formula & space group & theory & electrical resistivity of a square nanowire 8 nm wide at room temperature (with SOC) [μΩ cm] \\
\hline
LiPt2Be & Fm-3m & PBEsol & 15.3 \\